Simulation summary

Ca2Ba2Sb2F (I4/mmm, #139)
functional: r²SCAN+rVV10
Fermi-level density of states: 0.52 per eV per atom

Co4TbB (P6/mmm, #191)
functional: r2SCAN meta-GGA
Fermi-level density of states: 0.55 per eV per atom

Al7Ag2Sc3 (R-3m, #166)
functional: r2SCAN meta-GGA
Fermi-level density of states: 0.39 per eV per atom

Ta2MoGa (P4/mmm)
functional: r2SCAN meta-GGA
Fermi-level density of states: 0.62 per eV per atom

SnZrHf2 (Cmcm, #63)
functional: r2SCAN meta-GGA
Fermi-level density of states: 0.50 per eV per atom

Ca2Pt3ZnGe4 (P-4m2)
functional: r2SCAN meta-GGA
Fermi-level density of states: 0.39 per eV per atom

Ir2Te3 (Pbcn, #60)
functional: r2SCAN meta-GGA
Fermi-level density of states: 0.066 per eV per atom

Sr2Ir5Ge4 (Fmmm)
functional: r2SCAN meta-GGA
Fermi-level density of states: 0.38 per eV per atom

NiCaAs (P-6m2, #187)
functional: r2SCAN meta-GGA
Fermi-level density of states: 0.56 per eV per atom

Rh4Fe3Cr (P4/mmm, #123)
functional: r2SCAN meta-GGA
Fermi-level density of states: 0.58 per eV per atom

Zr2CuAs (P21/m)
functional: r2SCAN meta-GGA
Fermi-level density of states: 0.66 per eV per atom

Zn5Pd4Sc (P4/mmm, #123)
functional: r2SCAN meta-GGA
Fermi-level density of states: 0.43 per eV per atom

Al4AuRhY2 (Amm2, #38)
functional: r2SCAN meta-GGA
Fermi-level density of states: 0.38 per eV per atom

GaRb2Te3O12 (R-3m, #166)
functional: r2SCAN meta-GGA
Fermi-level density of states: 0.33 per eV per atom

Ga2Ir2MnTi2Mg (P-4m2, #115)
functional: r2SCAN meta-GGA
Fermi-level density of states: 0.098 per eV per atom

Li2UHf2Se6 (C2/m)
functional: r2SCAN meta-GGA
Fermi-level density of states: 0.30 per eV per atom

Ta2CSeS (P3m1, #156)
functional: r²SCAN+rVV10
Fermi-level density of states: 0.19 per eV per atom

Ru2Rh5Pt5 (C2/m)
functional: r2SCAN meta-GGA
Fermi-level density of states: 1.19 per eV per atom

InIr4La2Si3 (P-4m2, #115)
functional: r2SCAN meta-GGA
Fermi-level density of states: 0.55 per eV per atom

La4ZnAl3 (R-3m)
functional: r2SCAN meta-GGA
Fermi-level density of states: 0.65 per eV per atom

Ca2MgCu4Ge3 (P-4m2)
functional: r2SCAN meta-GGA
Fermi-level density of states: 0.39 per eV per atom

Al3RuHf3Ge2 (P-62m, #189)
functional: r2SCAN meta-GGA
Fermi-level density of states: 0.50 per eV per atom

Sc8RhSn2 (Immm)
functional: r2SCAN meta-GGA
Fermi-level density of states: 0.68 per eV per atom

Mo6CuTe6 (C2/m, #12)
functional: r²SCAN+rVV10
Fermi-level density of states: 0.32 per eV per atom